Calculated properties

- BaNi2Ga2 (space group No. 12): DFT-r2SCAN formation energy per atom -0.36 eV atom⁻¹
- Ti3GaO (space group No. 221): r2SCAN+rVV10 density 5.57 g cm⁻³, decomposition energy (negative if stable) 125 meV per atom, cohesive energy per atom 5.48 eV atom⁻¹, density of states at the Fermi level 0.74 per eV per atom